Task: estimate the PET-OMat-S (machine-learned potential) result for TaAu3 (Pmmn, no. 59).
Answer: unit cell volume 141.4 Å³, number of formula units Z 2 and volume per atom 17.67 Å³

Task: estimate the DFT-PBEsol result for Na3Ca5Bi6 (R3, no. 146).
Answer: unit cell volume (hexagonal axes) 1307 Å³ and number of formula units Z 3

Task: estimate the DFT-r2SCAN result for NaNi2SbAs2 (P63/mmc).
Answer: unit cell volume (Z = 2) 221.5 Å³

Q: What does DFT-PBEsol give for ordered In0.25Ga0.25Al0.5N (Amm2, no. 38)?
A: The unit cell volume (16 atoms) is 189.8 Å³.

Q: What does DFT-PBEsol give for Sr3Cd2P4 (C2/m, no. 12)?
A: The unit cell volume (18 atoms) is 431.9 Å³ and the volume per atom is 23.99 Å³.

Q: What does DFT-PBEsol give for Ni2CuSn (Ama2)?
A: The unit cell volume is 205.0 Å³, the number of formula units Z is 4 and the volume per atom is 12.82 Å³.

Task: estimate the PET-OMAD-S+D3(BJ) (machine-learned potential) result for RbAuSe (Cmcm, no. 63).
Answer: unit cell volume (12 atoms) 343.5 Å³

Q: What does B3LYP give for chalcopyrite CdSiAs2 (I-42d)?
A: The unit cell volume is 401.1 Å³ and the number of formula units Z is 4.

Q: What does r²SCAN+D4 give for BiAsSe3 (R3m, no. 160)?
A: The unit cell volume (hexagonal axes, Z = 3) is 390.4 Å³.

Task: estimate the DFT-PBEsol result for AuGeBi (P3m1, no. 156).
Answer: unit cell volume (Z = 1) 69.32 Å³

Task: estimate the MACE-MPA-0 (machine-learned potential) result for Ta5TiFe2 (P-4m2, no. 115).
Answer: unit cell volume 127.6 Å³ and number of atoms in the cell 8

Q: What does DFT-r2SCAN give for SrBi(CO3)2 (C2/c, no. 15)?
A: The unit cell volume is 538.8 Å³ and the number of formula units Z is 4.

Q: What does DFT-PBEsol give for Pb2SnHf3O9 (P4/mmm, no. 123)?
A: The unit cell volume (Z = 1) is 207.2 Å³.

Q: What does rev-vdW-DF2 give for KAsS2 (Cc, no. 9)?
A: The unit cell volume (Z = 4) is 456.2 Å³ and the volume per atom is 28.51 Å³.

Task: estimate the DFT-r2SCAN result for Pt2ZnSi (P2_1/m, no. 11).
Answer: unit cell volume 126.6 Å³ and number of atoms in the cell 8

Q: What does vdW-DF2 give for Al3GaN2As2 (Amm2)?
A: The unit cell volume is 276.0 Å³, the number of formula units Z is 2 and the volume per atom is 17.25 Å³.